Computed values

Crystal & Symmetry & Case & Functional & Remark & Result \\
\hline
GaCo$_{2}$Nb$_{2}$ & Immm, no. 71 & - & r2SCAN & - & total magnetic moment per atom 0.00 Bohr magnetons per atom \\
Ga$_{3}$RhY$_{3}$ & C2/m, no. 12 & - & r2SCAN & - & avg. Bader vol. (Y) 17.2 Å^3; avg. Bader vol. (Rh) 24.8 Å^3; avg. Bader vol. (Ga) 25.7 Å^3 \\
SnNiY & Pnma, no. 62 & - & r2SCAN & - & imaginary part of the dielectric constant due to interband transitions at 3 eV 11; imaginary part of the dielectric constant due to interband transitions at 5 eV 8.4 \\
MnGe2 & I4/mcm & - & r2SCAN & - & mean atomic volume 15.2 Å³ per atom \\
Fe6Pt5Ni & Immm & +2% biaxial strain in the (100) plane & EAM (force field) & - & strain energy 3.475 meV/atom; mean in-plane stress (negative in compression) 1.986 GPa \\
CsAlBP$_{2}$O$_{9}$H & P2$_{1}$/c, no. 14 & - & r2SCAN & - & 5p-projected electron count per Cs site in the occupied bands 6.0; VBM-referenced center of mass of the occupied Cs 5p partial DOS -5.62 eV; 3p-projected electron count per Al site in the occupied bands 0.8; VBM-referenced center of mass of the occupied Al 3p partial DOS -5.26 eV; 1s-projected electron count per H site in the occupied bands 0.3; VBM-referenced center of mass of the occupied H 1s partial DOS -7.00 eV \\
Ga$_{2}$In$_{2}$PAs$_{3}$ & R3m, no. 160 & (10$\bar{1}$0) in-plane biaxial strain of +3%, no out-of-plane cell relaxation & PBEsol & - & lowest zone-center optical phonon frequency (negative if imaginary) 39.03 cm-1 \\
Pr$_{3}$Rb$_{3}$P$_{4}$S$_{16}$ & P$\bar{1}$, no. 2 & - & HSE06 & 4f levels left out & calculated band gap 3.27 eV \\
Al$_{2}$GaIr$_{3}$ & P4/mmm, no. 123 & - & r2SCAN & - & density of states at the Fermi level with spin-orbit coupling 0.21 per eV per atom \\
PtCo$_{6}$La$_{12}$ & Im$\bar{3}$, no. 204 & - & r2SCAN & - & log-log slope of magnetic moment versus volume 2.56; bulk modulus of elasticity 40.9 GPa \\
Sc2RhPuO8 & Cmmm & - & r2SCAN+U & - & avg. Bader vol. (Sc) 8.4 Å^3; avg. Bader vol. (Rh) 10.9 Å^3; avg. Bader vol. (Pu) 14.2 Å^3; avg. Bader vol. (O) 13.1 Å^3 \\
monolayer SnSb$_{2}$Te$_{4}$ stacked on monolayer PtTe$_{2}$ & - & - & r2SCAN+rVV10 & - & interface binding energy 15.5 meV/Å²; d$_{interlayer}$ 3.62 Å; interface dipole Δ 0.0124 eV \\
Ge/Zn0.875Mg0.125S0.125Se0.875 on GaAs(110) & - & - & HSE06 + SOC & - & valence-band offset (first layer minus the second layer) 1.70 eV; calculated energy gap of the first layer 0.711 eV; calculated energy gap of the second layer 2.49 eV \\
Li6ScGaN4 & I213 & - & HSE06 & - & calculated smallest direct gap 3.71 eV \\
TiMnHgI$_{6}$ & P312, no. 149 & - & r2SCAN+U+rVV10 & - & density of states at the Fermi level with spin-orbit coupling 0.03 per eV per atom \\
Sr2Pd3CuGe4 & P-4m2 & - & r2SCAN & - & real relative permittivity (n² − k²) at 633 nm -4.7; Im(ε) at 633 nm 11 \\